Q: What does r2SCAN+rVV10 with HSE06 band edges give for the SrWO4(001)/LiBr(100) heterojunction?
A: The hole barrier from SrWO4 into LiBr is -1.51 eV and the electron barrier from LiBr into SrWO4 is -1.69 eV.

Task: estimate the DFT-PBEsol result for orthorhombic Co4LaRu (Cmmm).
Answer: site magnetic moment (max.) 1.44 μ_B, μ_0M_s 0.81 T, absolute value of the spin polarization at EF 56 % and lowest energy among non-FM spin configurations, referenced to FM 5 meV per magnetic atom